formula & symmetry & method & remark & result \\
\hline
CrNb5Se8 & Pm & DFT-r2SCAN & - & D_calc 6.22 g cm⁻³; energy above the convex hull of competing phases 56 meV/atom; cohesive energy of the solid 4.94 eV/atom; density of states at the Fermi level 0.38 per eV per atom \\
amorphous Fe–B–P (69 at.% Fe, 7 at.% B and 24 at.% P) & - & DFT-r2SCAN & a learned potential made the glass & material density 6.842 g cm⁻³; mean coordination 11.59; average bond length d_avg 2.504 angstrom; formation energy per atom -0.134 eV/atom \\